Calculated properties

r2SCAN run on HfGeO4 (I4_1/amd), for T = 600 K finished: Λ_median of heat-carrying phonons = 21 nm, median group velocity vg of the heat carriers = 3.2 km/s, median lifetime of heat-carrying phonons = 5.9 ps
r2SCAN run on ordered Ga0.5Al0.5F3 (R-3), for T = 300 K finished: Λ_median of heat-carrying phonons = 24 nm, median group velocity vg of the heat carriers = 3.4 km/s, median lifetime of heat-carrying phonons = 6.3 ps
r2SCAN run on LaInPO (R-3m), for T = 300 K finished: Λ_median of heat-carrying phonons = 99 nm, median group velocity vg of the heat carriers = 2.5 km/s, median lifetime of heat-carrying phonons = 37 ps
r2SCAN+rVV10 run on Rb2NaAlAs2 (Ibam), for T = 300 K finished: Λ_median of heat-carrying phonons = 27 nm, median group velocity vg of the heat carriers = 1.9 km/s, median lifetime of heat-carrying phonons = 11 ps